Calculated properties

Rb$_{2}$Li$_{2}$SiO$_{4}$ (P-1), Li$_{Si}$ defect by r2SCAN with HSE06 band edges (remark: further charges may be stable) -> free-to-bound emission linewidth at room temperature (hole capture in charge state -2) 0.83 eV
Ag$_{2}$BeGeSe$_{4}$ (I-4), vanadium on the Ge site by r2SCAN with HSE06 band edges -> free-to-bound emission linewidth at room temperature (hole capture in charge state -1) 0.21 eV
double perovskite Ba$_{2}$ScSbO$_{6}$, Mg$_{Sc}$ defect by r2SCAN with HSE06 band edges (remark: further charges may be stable) -> PL band width W(300 K) for electron capture by the 0 state 0.59 eV
YAG (yttrium aluminum garnet), Cr$_{Al}$ defect, site 16a at 0 0 0 by r2SCAN with HSE06 band edges -> PL band width W(300 K) for electron capture by the +1 state 0.71 eV
Li$_{4}$WO$_{5}$ (P-1), Li$_{i}$ defect by r2SCAN with HSE06 band edges (remark: further charges may be stable) -> free-to-bound emission linewidth at room temperature (hole capture in charge state 0) 0.75 eV
monoclinic gallium(III) oxide, Cl$_{i}$ defect by r2SCAN with HSE06 band edges -> free-to-bound emission linewidth at room temperature (hole capture in charge state -1) 0.65 eV
Ba$_{2}$InO$_{3}$F (P4/nmm), Mg$_{In}$ defect by r2SCAN with HSE06 band edges (remark: further charges may be stable) -> PL band width W(300 K) for electron capture by the 0 state 0.56 eV
delafossite copper scandium oxide (R-3m), Mg$_{Cu}$ defect by r2SCAN with HSE06 band edges -> free-to-bound emission linewidth at room temperature (hole capture in charge state 0) 0.42 eV
Ag$_{2}$GeS$_{3}$ (Cmc2$_{1}$), Ge$_{i}$ defect by r2SCAN with HSE06 band edges (remark: further charges may be stable) -> free-to-bound emission linewidth at room temperature (hole capture in charge state 0) 0.35 eV
Ga$_{4}$GeSb$_{2}$Te (I-42m), V$_{Ga}$ defect by r2SCAN+rVV10 with HSE06 band edges -> free-to-bound emission linewidth at room temperature (hole capture in charge state -3) 0.16 eV
Cu2HgSiTe3S (Cm), Co on Cu's site by r2SCAN+rVV10 with HSE06 band edges (remark: further charges may be stable) -> PL band width W(300 K) for electron capture by the +1 state 0.23 eV
Lu$_{6}$WO$_{12}$ (R-3), H$_{i}$ defect by r2SCAN with HSE06 band edges -> free-to-bound emission linewidth at room temperature (hole capture in charge state 0) 0.64 eV
Rb$_{2}$AgAs$_{3}$Se$_{6}$ (P2$_{1}$/c), V$_{Ag}$ defect by r2SCAN+rVV10 with HSE06 band edges (remark: further charges may be stable) -> PL band width W(300 K) for electron capture by the 0 state 0.39 eV
ordered ZnSe$_{0.25}$S$_{0.75}$ (P-43m), Se$_{Zn}$ defect by r2SCAN with HSE06 band edges -> free-to-bound emission linewidth at room temperature (hole capture in charge state -1) 0.60 eV
Ba$_{2}$TiOF$_{6}$ (Cc), S$_{F}$ defect, site 4a at 0.06 0.41 0.18 by r2SCAN with HSE06 band edges (remark: further charges may be stable) -> free-to-bound emission linewidth at room temperature (hole capture in charge state -1) 0.70 eV
cubic Y2O3 (Ia-3), Y vacancy, site 8a at 0 0 0 by r2SCAN with HSE06 band edges -> PL band width W(300 K) for electron capture by the -2 state 0.64 eV
La$_{6}$MoO$_{12}$ (R-3), La$_{Mo}$ defect by r2SCAN with HSE06 band edges (remark: further charges may be stable) -> PL band width W(300 K) for electron capture by the -2 state 0.54 eV
BaCa2Si3O9 (P-1), N on O's site, site 2i at 0.14 0.86 0.35 by r2SCAN with HSE06 band edges -> PL band width W(300 K) for electron capture by the 0 state 0.82 eV
1T-PtS2 (P-3m1), Cl on S's site by r2SCAN+rVV10 with HSE06 band edges -> free-to-bound emission linewidth at room temperature (hole capture in charge state 0) 0.24 eV
caesium cadmium bromide (P6$_{3}$/mmc), Ba$_{Cs}$ defect by r2SCAN+rVV10 with HSE06 band edges -> free-to-bound emission linewidth at room temperature (hole capture in charge state 0) 0.65 eV
ordered Hf$_{0.25}$Zr$_{0.75}$O$_{2}$ (I-42m), V$_{O}$ defect, site 8i at 0.25 0.25 0.1 by r2SCAN with HSE06 band edges (remark: further charges may be stable) -> free-to-bound emission linewidth at room temperature (hole capture in charge state 0) 0.63 eV
Lu(SeO$_{3}$)F (P2$_{1}$/m), V$_{O}$ defect, site 2e at 0.08 0.25 0.47 by r2SCAN with HSE06 band edges (remark: further charges may be stable) -> PL band width W(300 K) for electron capture by the +1 state 0.70 eV
ordered Cd$_{0.5}$Zn$_{0.5}$Se (P3m1), F$_{Se}$ defect, site 1b at 1/3 2/3 0.85 by r2SCAN+rVV10 with HSE06 band edges -> free-to-bound emission linewidth at room temperature (hole capture in charge state -1) 0.40 eV
SrSn(PO$_{4}$)$_{2}$ (C2/c), Al$_{Sn}$ defect by r2SCAN with HSE06 band edges (remark: further charges may be stable) -> PL band width W(300 K) for electron capture by the 0 state 0.93 eV
monoclinic aluminium niobate, Al$_{i}$ defect by r2SCAN with HSE06 band edges (remark: further charges may be stable) -> free-to-bound emission linewidth at room temperature (hole capture in charge state +1) 0.72 eV
gallium sesquisulfide (Imm2), Cr$_{Ga}$ defect by r2SCAN with HSE06 band edges -> free-to-bound emission linewidth at room temperature (hole capture in charge state -1) 0.35 eV
NaBa$_{4}$Sb$_{3}$O$_{12}$ (Im-3m), W$_{Sb}$ defect by r2SCAN with HSE06 band edges (remark: further charges may be stable) -> free-to-bound emission linewidth at room temperature (hole capture in charge state 0) 0.69 eV
magnesium cyanamide (P6$_{3}$/mmc), Mg$_{i}$ defect by r2SCAN with HSE06 band edges -> PL band width W(300 K) for electron capture by the +2 state 0.77 eV
Ga$_{3}$O$_{3}$(PO$_{4}$) (R3m), vanadium on the Ga site by r2SCAN with HSE06 band edges -> free-to-bound emission linewidth at room temperature (hole capture in charge state 0) 0.76 eV
aluminium tantalate (C2/m), F$_{O}$ defect, site 4i at 0.14 0 0.03 by r2SCAN with HSE06 band edges -> free-to-bound emission linewidth at room temperature (hole capture in charge state 0) 0.61 eV
Ti$_{2}$O(PO$_{4}$)$_{2}$ (P-1), Cl$_{O}$ defect, site 2i at 0.13 0.78 0.98 by r2SCAN with HSE06 band edges (remark: further charges may be stable) -> free-to-bound emission linewidth at room temperature (hole capture in charge state 0) 0.76 eV
double perovskite strontium yttrium tantalate, V$_{O}$ defect, site 4e at 0.18 0.02 0.27 by r2SCAN with HSE06 band edges (remark: further charges may be stable) -> free-to-bound emission linewidth at room temperature (hole capture in charge state +1) 0.65 eV